1. Kr (space group Fm-3m): DFT (LDA) elastic constant C44 4.54 GPa, Poisson's ratio (Hill average) 0.297
2. LaNiCuIn2 (space group P4/nmm): DFT (r2SCAN) interband ε2 (0.5 eV) 59, interband ε2 (0.75 eV) 39, interband ε2 (1 eV) 32, interband ε2 (1.25 eV) 22, interband ε2 (1.5 eV) 16, interband ε2 (2 eV) 13
3. Pb0.233La0.767S (space group Fm-3m), random alloy: r2SCAN+rVV10 mixing energy 54.0 meV/atom, interaction parameter 0.604 eV per shared site, density 6.05 g/cm³, volume above Vegard's law 0.7 %
4. Sr$_{3}$Ga$_{3}$TaSi$_{2}$O$_{14}$ (STGS) (space group P321, trigonal): r2SCAN+SOC valence spin splitting 12 meV, conduction spin splitting 1 meV, conduction spin splitting coefficient α 0.07 eV Å
5. amorphous Sn62In26Zn12 oxide: r2SCAN+rVV10 (remark: a learned potential made the glass) density 6.54 g/cm³
6. C$_{9}$H$_{5}$N$_{3}$ (space group P2$_{1}$/c, monoclinic): r2SCAN+rVV10 electron mass (along a) 3.4 m_e, electron mass (along b) 26 m_e, electron mass (along c) 26 m_e
7. Ru$_{9}$Al$_{3}$B$_{8}$ (space group P-62m, hexagonal): DFT (r2SCAN) nearest neighbours (B–B) 1.77 Å, nearest neighbours (Ru–B) 2.19 Å, nearest neighbours (Al–B) 2.41 Å
8. Cu$_{3}$SiH (space group Pm-3m, cubic), spin-orbit: if heavy: anisotropic Eliashberg theory in r2SCAN superconducting temperature by anisotropic Eliashberg theory in r2SCAN, with any correction for spin-orbit coupling 3.0 K
9. Sc$_{2}$InSbO$_{6}$ (space group R3, rhombohedral): DFT (PBEsol) elastic constant C13 91.73 GPa, elastic constant C33 164.8 GPa, elastic constant C44 61.87 GPa, Poisson's ratio (Hill average) 0.315, longitudinal speed of sound in a polycrystal 6.291 km/s, transverse speed of sound in a polycrystal 3.268 km/s
10. BeZn$_{3}$SeTe$_{3}$ (space group Amm2, orthorhombic): DFT (r2SCAN) (remark: without LO-TO splitting) highest zone-center phonon frequency 458 cm-1
11. LiNdTi2O6 (space group Pmc21): DFT (r2SCAN) bulk over shear modulus 1.97, longitudinal sound speed 6.87 km/s, transverse sound speed 3.78 km/s, mean sound speed 4.21 km/s, Debye temperature 560 K, minimum lattice thermal conductivity 1.6 W/(m K)
12. Sr2PtSn3 (space group Fmmm): DFT (r2SCAN) interband ε2 (0.5 eV) 31, interband ε2 (0.75 eV) 23, interband ε2 (1 eV) 18, interband ε2 (1.25 eV) 12, interband ε2 (1.5 eV) 12, interband ε2 (2 eV) 19
13. BaPdZn2 (space group R-3m): DFT (r2SCAN) quadrupole coupling size (Pd) 95.4 MHz, highest NQR line (Pd) 28.6 MHz, field gradient Vzz (Zn) 8.64 ×10²¹ V/m², field gradient's asymmetry (Zn) 0.00, quadrupole coupling size (Zn) 25.5 MHz, highest NQR line (Zn) 7.65 MHz
14. Ca$_{3}$Au$_{7}$Si$_{2}$ (space group P2/m, monoclinic): DFT (r2SCAN) absorption of a small sphere in water (400 to 700 nm) 23 μm²/μm³, absorption of a small sphere in water (700 to 1350 nm) 6.3 μm²/μm³
15. Ni$_{3}$Cu (space group C2/m, monoclinic): DFT (r2SCAN) bulk modulus 204 GPa
16. Y$_{2}$ScTe$_{2}$ (space group P4/mbm, tetragonal): r2SCAN+rVV10 field gradient Vzz (Te) 8.46 ×10²¹ V/m², field gradient's asymmetry (Te) 0.05